DFT results

- ordered TiGe0.125Si0.875(01-1) surface (P-1), top layer Ti, then Si and, on the other side, top layer TiSi, then TiGe: r2SCAN average surface energy 2.09 J/m², directionally averaged mean tensile surface stress f 1.2 N/m
- CuPtNiSc(010) surface (Pmmm), top layer NiCu, then ScPt and, on the other side, top layer ScPt, then NiCu: r2SCAN average surface energy 1.88 J/m², directionally averaged mean tensile surface stress f 2.2 N/m
- double perovskite Ba2MgWO6 (Fm-3m), (100) surface, ending in MgWO4 over O and, on the other side, ending in O over 2 Ba: r2SCAN average surface energy 1.24 J/m², energy of filled surface states above the top of the valence band 1.06 eV, directionally averaged mean tensile surface stress f 1.8 N/m
- Sn2Pt2Ba(001) surface (P21/m), top layer a half layer of Ba, then Pt and, on the other side, top layer a half layer of Ba, then Sn: r2SCAN average surface energy 0.84 J/m², directionally averaged mean tensile surface stress f 0.2 N/m
- AuTh2(110) surface (I4/mcm), top layer a half layer of Th, then 2 Au and, on the other side, top layer a half layer of Th, then 2 Th: r2SCAN average surface energy 1.36 J/m², directionally averaged mean tensile surface stress f 1.5 N/m
- Ba3InGaSn2 (Imm2), (011) surface, ending in Ba over Ba and Sn and, on the other side, ending in Ba over Sn and In: r2SCAN average surface energy 0.72 J/m², directionally averaged mean tensile surface stress f 0.3 N/m
- cubic Ti2C(110) surface, top layer Ti2C, then Ti2C: r2SCAN average surface energy 3.12 J/m², directionally averaged mean tensile surface stress f 1.2 N/m
- SrPtSbO6 (P312), (10-10) surface, ending in SrO2 over Pt and, on the other side, ending in Sb over 2 O: r2SCAN average surface energy 1.34 J/m², directionally averaged mean tensile surface stress f -0.5 N/m
- BiNbTi2(100) surface (P4/mmm), top layer 2 Ti, then NbBi and, on the other side, top layer NbBi, then 2 Ti: r2SCAN average surface energy 1.78 J/m², directionally averaged mean tensile surface stress f 1.4 N/m
- magnetite (Fe3O4) (Fd-3m), (100) surface, ending in Fe over Fe2O4 and, on the other side, ending in Fe2O4 over Fe: r2SCAN average surface energy 1.24 J/m², directionally averaged mean tensile surface stress f -0.2 N/m
- RuTi3Bi6O18(10-1) surface (P1), top layer O, then Bi: r2SCAN average surface energy 0.88 J/m², directionally averaged mean tensile surface stress f -0.4 N/m
- Ca2As(101) surface (I4/mmm), top layer Ca, then Ca and As and, on the other side, top layer Ca, then As: r²SCAN+rVV10 average surface energy 0.74 J/m², directionally averaged mean tensile surface stress f 0.8 N/m